crystal  space group  functional  result
MoSeTe  R3m  r2SCAN+D3(BJ)  unit cell volume (hexagonal axes, 9 atoms) 205.0 Å³; volume per atom 22.78 Å³
Mg5Bi2Te2  I-42d  r2SCAN+rVV10  cell volume 4602 Å³; number of formula units Z 16; volume per atom 31.96 Å³
TiGaSb  P4/nmm  hybrid DFT (HSE06)  unit-cell volume 114.3 Å³; number of formula units Z 2; volume per atom 19.04 Å³
cubic cadmium sulphide  F-43m  r2SCAN+rVV10  cell volume V 200.3 Å³; number of atoms in the cell 8; volume per atom 25.04 Å³
Ti4C3N  Cmmm  TM  cell volume 158.6 Å³; number of atoms in the cell 16; volume per atom 9.913 Å³
K8AlSb4  Fd-3m  r2SCAN+rVV10  unit-cell volume (Z = 8) 4149 Å³; volume per atom 39.89 Å³
NaLi4Cl5  C2/m  DFT (r2SCAN)  unit cell volume 356.8 Å³; number of formula units Z 2; volume per atom 17.84 Å³
InAl2P3  I-4m2  MACE-MPA-0 (machine-learned potential)  unit cell volume (Z = 2) 270.3 Å³